Simulation summary

the NZr2(301) surface [P4_2/mnm] was studied in r2SCAN, where its work function equals 3.09 eV.
Within r2SCAN+rVV10, C10H18CuN4O14P4 [P-1] is found to have a site-resolved magnetic moment (Cu) of 0.71 μ_B.
Within HSE06, Cl8Hg2K2Pd [C2/m] (remark: doubtful: it includes the strain energy of another functional's geometry) is found to have an enthalpy of formation of -1.17 eV atom⁻¹.
Within r2SCAN, half-Heusler InLiSn is found to have a reflectivity at 450 nm of 54 %, a reflectivity at 550 nm of 50 %, a reflectivity at 633 nm of 49 % and a reflectivity at 650 nm of 49 %.